Ag1 Ir1 Zr4 (P4/mmm) by r²SCAN -> energy above the convex hull 56 meV/atom, cohesive energy 5.83 eV atom⁻¹, N(EF) 0.62 per eV per atom, unenhanced Sommerfeld coefficient γ 8.70 mJ/(mol K²), mass density 9.01 g/cm^3, formation energy with SOC -0.371 eV atom⁻¹
beta-silylpotassium (KSiH3) (Pnma) by r²SCAN -> 50 K vibrational entropy 11.5 J/(mol K), 100 K vibrational entropy 34.5 J/(mol K), 200 K vibrational entropy 69.5 J/(mol K), 298 K vibrational entropy 96.0 J/(mol K), 600 K vibrational entropy 153.5 J/(mol K), 1000 K vibrational entropy 205.5 J/(mol K)
Cd1 Cu2 S1 Se3 Si1 (Cm) by r²SCAN -> 50 K vibrational entropy 41.6 J/(mol K), 100 K vibrational entropy 108.0 J/(mol K), 200 K vibrational entropy 210.4 J/(mol K), 298 K vibrational entropy 281.6 J/(mol K), 600 K vibrational entropy 415.2 J/(mol K), 1000 K vibrational entropy 515.2 J/(mol K)
Co8 Mn3 Si5 (Pm-3m) by a learned potential, harmonic, on a structure that the potential relaxed and DFT didn't -> upper-to-lower edge frequency ratio of the lowest phonon band gap (machine-learning potential, 1 if no gap) 1, EZP (ML potential) 46.6 meV/atom, vibrational entropy at 298 K from a machine-learning potential 370 J/(mol K)
Hf1 Sc1 Zn1 (I4mm) by r²SCAN -> energy above the convex hull 75 meV/atom, cohesive energy 4.15 eV atom⁻¹, N(EF) 0.84 per eV per atom, unenhanced Sommerfeld coefficient γ 5.97 mJ/(mol K²), mass density 8.05 g/cm^3, formation energy with SOC -0.198 eV atom⁻¹
Fe1 Pt2 Ti1 (P4/mmm) by r²SCAN -> energy above the convex hull 14 meV/atom, cohesive energy 5.94 eV atom⁻¹, N(EF) 0.37 per eV per atom, unenhanced Sommerfeld coefficient γ 3.48 mJ/(mol K²), mass density 14.28 g/cm^3, formation energy with SOC -0.750 eV atom⁻¹
BaNi2Si (Pmmn) by r²SCAN -> energy above the convex hull 0.0 meV/atom, cohesive energy 4.47 eV atom⁻¹, N(EF) 0.41 per eV per atom, unenhanced Sommerfeld coefficient γ 3.84 mJ/(mol K²), mass density 5.95 g/cm^3
Rh1 Ru1 Zr2 (P4/mmm) by r²SCAN -> energy above the convex hull 41 meV/atom, cohesive energy 6.53 eV atom⁻¹, N(EF) 0.69 per eV per atom, unenhanced Sommerfeld coefficient γ 6.52 mJ/(mol K²), mass density 9.18 g/cm^3
L21 Fe2MnSi by r²SCAN -> heat capacity Cp at room temperature 89.6 J/(mol K), specific heat (300 K) 0.460 J g⁻¹ K⁻¹, electronic specific heat Cel 1.6 J/(mol K)
Ga2 Pt3 Sr1 (P6/mmm) by r²SCAN -> energy above the convex hull 0.0 meV/atom, cohesive energy 5.03 eV atom⁻¹, N(EF) 0.21 per eV per atom, unenhanced Sommerfeld coefficient γ 2.94 mJ/(mol K²), mass density 12.24 g/cm^3, formation energy with SOC -0.915 eV atom⁻¹
As4 Mn5 (I4/m) by r²SCAN -> energy above the convex hull 56 meV/atom, cohesive energy 3.45 eV atom⁻¹, N(EF) 0.52 per eV per atom, unenhanced Sommerfeld coefficient γ 11.07 mJ/(mol K²), mass density 5.90 g/cm^3
Zr4NiGe (I422), (100) surface, 6.5 Å film by PBEsol+DMFT -> Sommerfeld parameter γ 13.878 mJ/(mol K²)
Au2 Cu1 Ga1 (P4/mmm) by r²SCAN -> energy above the convex hull 57 meV/atom, cohesive energy 3.47 eV atom⁻¹, N(EF) 0.27 per eV per atom, unenhanced Sommerfeld coefficient γ 2.52 mJ/(mol K²), mass density 14.16 g/cm^3, formation energy with SOC -0.090 eV atom⁻¹
Sc5HfN5 (C2/m), element: N by r2SCAN, harmonic -> edge wavenumber ratio ν_high/ν_low for the first gap in the r2SCAN lattice vibration spectrum (1 in the absence of a gap) 1.04, zero-point energy (r2SCAN) 66.0 meV/atom, r2SCAN vibrational entropy at 298 K 187 J/(mol K), centroid of the N-projected phonon DOS calculated with r2SCAN 477 cm-1, r²SCAN average force constant of nitrogen 192 N/m, r2SCAN rms vibrational amplitude of N per Cartesian direction at 0 K 0.0515 Å
Cs1 Pb1 Tl2 (P2_1/m) by r²SCAN -> energy above the convex hull 30 meV/atom, cohesive energy 2.09 eV atom⁻¹, N(EF) 0.52 per eV per atom, unenhanced Sommerfeld coefficient γ 4.88 mJ/(mol K²), mass density 8.03 g/cm^3, formation energy with SOC -0.224 eV atom⁻¹
Hf1 N3 Ta1 Ti1 (I4mm) by PBEsol+DMFT -> Sommerfeld parameter γ 4.950 mJ/(mol K²)
In1 Sb4 Sc1 Sr3 (Pnnm) by PET-MAD, harmonic, at constant volume, on a structure that the potential relaxed and DFT didn't -> harmonic phonon heat capacity at 298 K calculated with a machine-learned potential 218.7 J/(mol K)
Ga1 Mg4 Zn3 (R-3m) by r²SCAN -> energy above the convex hull 75 meV/atom, cohesive energy 1.84 eV atom⁻¹, N(EF) 0.32 per eV per atom, unenhanced Sommerfeld coefficient γ 6.00 mJ/(mol K²), mass density 4.26 g/cm^3
As6 Ba2 Cu7 O24 (P-1) by r²SCAN -> heat capacity at 50 K and constant volume 144 J/(mol K), heat capacity at 100 K and constant volume 343 J/(mol K), heat capacity at 200 K and constant volume 589 J/(mol K), heat capacity at 298 K and constant volume 729 J/(mol K), heat capacity at 600 K and constant volume 889 J/(mol K), heat capacity at 1000 K and constant volume 940 J/(mol K)
Nb5 Ta4 Zr1 (P4/mmm) by r²SCAN -> energy above the convex hull 40 meV/atom, cohesive energy 6.93 eV atom⁻¹, N(EF) 1.39 per eV per atom, unenhanced Sommerfeld coefficient γ 32.8 mJ/(mol K²), mass density 11.49 g/cm^3, formation energy with SOC 0.034 eV atom⁻¹
half-Heusler ScPtSn by r²SCAN -> lowest optical phonon frequency at Γ (imaginary shown as negative) 135.2 cm-1, isotropically averaged linear thermal expansion coefficient (TEC) at room temperature 9.129 ppm/°C, mean Gruneisen parameter ⟨γ⟩ (300 K) 1.739, heat capacity Cp at room temperature 74.28 J/(mol K), third-law entropy at 298.15 K 112.56 J/(mol K)
Ag1 Ir5 La8 (I-4) by r2SCAN, harmonic -> edge wavenumber ratio ν_high/ν_low for the first gap in the r2SCAN lattice vibration spectrum (1 in the absence of a gap) 1, zero-point energy (r2SCAN) 15.1 meV/atom, r2SCAN vibrational entropy at 298 K 713 J/(mol K)
C1 La3 Te1 (Pnma) by r2SCAN+rVV10 -> energy above the convex hull 0.0 meV/atom, cohesive energy 5.46 eV atom⁻¹, N(EF) 0.39 per eV per atom, unenhanced Sommerfeld coefficient γ 4.60 mJ/(mol K²), mass density 6.67 g/cm^3, formation energy with SOC -0.883 eV atom⁻¹
amorphous C (3.464 g/cm3) by r2SCAN+rVV10 (remark: a learned potential made the glass; the glass is under strong stress) -> vibrational entropy S_vib at room temperature 0.336 k_B per atom, zero-point energy per atom 179 meV/atom
GeSiO4 (P2/c) by PET-OMAD-S (machine-learned potential) -> lowest optical phonon frequency at Γ (imaginary shown as negative) 206.2 cm-1, isotropically averaged linear thermal expansion coefficient (TEC) at room temperature 4.945 ppm/°C, mean Gruneisen parameter ⟨γ⟩ (300 K) 1.276, heat capacity Cp at room temperature 94.92 J/(mol K), third-law entropy at 298.15 K 64.74 J/(mol K)
Sb2 Sn1 Ti6, (10-10)-oriented film, about 12 Å thick (on the ordered crystal's own axes), with Ta for the outermost Ti by PBEsol+DMFT -> Sommerfeld parameter γ 14.238 mJ/(mol K²)
Co1 Rh1 Ti6 (I4/mmm) by r²SCAN -> energy above the convex hull 51 meV/atom, cohesive energy 5.09 eV atom⁻¹, N(EF) 1.00 per eV per atom, unenhanced Sommerfeld coefficient γ 18.88 mJ/(mol K²), mass density 6.00 g/cm^3
Au1 Ca2 Co3 (R-3m) by PBEsol+DMFT -> Sommerfeld parameter γ 146.70 mJ/(mol K²)
Nb4MoMn (P4/mmm) by r²SCAN -> energy above the convex hull 47 meV/atom, cohesive energy 5.78 eV atom⁻¹, N(EF) 0.59 per eV per atom, unenhanced Sommerfeld coefficient γ 8.40 mJ/(mol K²), mass density 8.84 g/cm^3
Cu1 P1 S1 Si1 (R3m) by PBEsol -> lowest optical phonon frequency at Γ (imaginary shown as negative) 86.51 cm-1, isotropically averaged linear thermal expansion coefficient (TEC) at room temperature 5.866 ppm/°C, in-plane (⊥ c) coefficient of linear thermal expansion at room temperature 4.399 ppm/°C, c-axis coefficient of thermal expansion (CTE) at room temperature 8.802 ppm/°C, mean Gruneisen parameter ⟨γ⟩ (300 K) 0.879, heat capacity Cp at room temperature 84.88 J/(mol K)
trinickel aluminide (Ni3Al) (Fm-3m) by PBEsol+DMFT -> Sommerfeld parameter γ 7.140 mJ/(mol K²); vs expt.: Ni3Al (Cu3Au type, Pm-3m): Sommerfeld coefficient = 26 mJ/(mol K²)
Al2 Ir3 V1 (P4/mmm) by PBEsol+DMFT -> Sommerfeld parameter γ 7.056 mJ/(mol K²)